{"compound": "SbTe2Tl", "space_group": "R-3m", "method": "r²SCAN+rVV10", "ab-plane effective electron mass [m_e]": 0.13, "conduction-band effective mass along c [m_e]": 0.14}
{"compound": "AsCs", "space_group": "P-62m", "method": "r²SCAN+rVV10", "ab-plane effective electron mass [m_e]": 1.2, "conduction-band effective mass along c [m_e]": 1.4}
{"compound": "ClF4Fr5", "space_group": "C2/m", "method": "r²SCAN+rVV10", "electron effective mass m* along a direction tilted 17° from the reciprocal axis a* [m_e]": 0.33, "b-axis electron effective mass [m_e]": 0.34, "electron effective mass in a direction tilted 17 degrees from the c axis [m_e]": 0.35}
{"compound": "N2VY", "space_group": "P63/mmc", "method": "r2SCAN", "ab-plane effective electron mass [m_e]": 1.4, "conduction-band effective mass along c [m_e]": 5.0}
{"compound": "C11H13N3O8", "space_group": "P-1", "method": "r²SCAN+rVV10", "electron m* at 25° relative to the a axis [m_e]": 7.3, "effective electron mass at 6° to the [111] direction [m_e]": 11}
{"compound": "BrClCsIn", "space_group": "R3m", "method": "r²SCAN+rVV10", "ab-plane effective electron mass [m_e]": 0.42, "conduction-band effective mass along c [m_e]": 0.46}
{"compound": "In2Mg3S6", "space_group": "P3m1", "method": "r²SCAN+rVV10", "ab-plane effective electron mass [m_e]": 0.29, "conduction-band effective mass along c [m_e]": 0.36}
{"compound": "CdF6FeK2", "space_group": "I4/mmm", "method": "r²SCAN+U", "ab-plane effective electron mass [m_e]": 0.52, "conduction-band effective mass along c [m_e]": 0.55}
{"compound": "AuCl4Fr2", "space_group": "P4/mmm", "method": "r²SCAN+rVV10", "ab-plane effective electron mass [m_e]": 34}
{"compound": "Mn3O2F4", "space_group": "Pmn21", "method": "r²SCAN+U", "conduction-band effective mass along c [m_e]": 0.82, "b-axis electron effective mass [m_e]": 2.0, "electron mass parallel to the a-axis [m_e]": 2.8}
{"compound": "F9Mn2PbRb3", "space_group": "P-3m1", "method": "r²SCAN+U", "ab-plane effective electron mass [m_e]": 2.0, "conduction-band effective mass along c [m_e]": 2.1}
{"compound": "AcCuO6Te", "space_group": "P312", "method": "r2SCAN", "ab-plane effective electron mass [m_e]": 6.5, "conduction-band effective mass along c [m_e]": 8.7}
{"compound": "Mg2P2Se6", "space_group": "C2/m", "method": "r²SCAN+rVV10", "b-axis electron effective mass [m_e]": 0.44, "electron mass parallel to the a-axis [m_e]": 0.45, "conduction-band effective mass normal to the (001) plane [m_e]": 2.5}
{"compound": "Cs2F6LiPd", "space_group": "C2/m", "method": "r2SCAN", "electron effective mass m* along a direction tilted 3° from the reciprocal axis a* [m_e]": 16, "b-axis electron effective mass [m_e]": 28}
{"compound": "Fe10O11F9", "space_group": "P1", "method": "r²SCAN+U", "effective electron mass at 3° to the [1−10] direction [m_e]": 0.29, "effective electron mass at 3° to the [110] direction [m_e]": 9.6}
{"compound": "CrO6RbU", "space_group": "P21/c", "method": "r²SCAN+U", "b-axis electron effective mass [m_e]": 18}
{"compound": "Ca3Ce2P6Ti", "space_group": "C2/m", "method": "r2SCAN", "effective electron mass at 5° to the [101] direction [m_e]": 0.55, "b-axis electron effective mass [m_e]": 0.71, "effective electron mass at 5° to the [10−1] direction [m_e]": 1.1}
{"compound": "ScPSe3S", "space_group": "P-1", "method": "r²SCAN+rVV10", "electron m* at 23° relative to the a axis [m_e]": 0.61, "effective mass of electrons (22° from the normal to the a–c plane) [m_e]": 0.87, "conduction-band effective mass at 24° from the normal to the (001) plane [m_e]": 2.5}
{"compound": "Ba5Cr3FO12", "space_group": "P63", "method": "r²SCAN+U", "conduction-band effective mass along c [m_e]": 13}
{"compound": "SeTe2", "space_group": "P63mc", "method": "r²SCAN+rVV10", "ab-plane effective electron mass [m_e]": 0.12, "conduction-band effective mass along c [m_e]": 0.24}
{"compound": "Ag2F5", "space_group": "C2/m", "method": "r2SCAN", "electron m* at 5° relative to the a axis [m_e]": 0.70, "conduction-band effective mass at 5° from the normal to the (001) plane [m_e]": 2.4, "b-axis electron effective mass [m_e]": 15}
{"compound": "B6CdO18Pb8", "space_group": "R-3", "method": "r2SCAN", "ab-plane effective electron mass [m_e]": 1.9, "conduction-band effective mass along c [m_e]": 5.1}
{"compound": "AgF2O6S2", "space_group": "P-1", "method": "r²SCAN+rVV10", "electron m* at 2° relative to the a axis [m_e]": 3.8}
{"compound": "AgAsK2", "space_group": "Cmcm", "method": "r²SCAN+rVV10", "conduction-band effective mass along c [m_e]": 0.20, "electron mass parallel to the a-axis [m_e]": 0.70, "b-axis electron effective mass [m_e]": 1.2}